[a photodiode's simulation (drift-diffusion, with HSE06's gap and AMSET on r²SCAN's bands)] Ba2P2Se6 (barium hexaselenohypodiphosphate) in P2_1/c, No. 14: photodiode cut-off frequency = 0.98 GHz, bandwidth-efficiency product (BEP) = 0.98 GHz, photocurrent density at saturation = 86.8 A/cm², quantum efficiency η at λ = 213 nm = 100 %
[a photodiode's simulation (drift-diffusion, with HSE06's gap and AMSET on r²SCAN's bands)] CaIn2O4 in Fd-3m (remark: for evenly absorbed light, since the calculation absorbs none): photodiode cut-off frequency = 0.66 GHz, photocurrent density at saturation = 106.2 A/cm²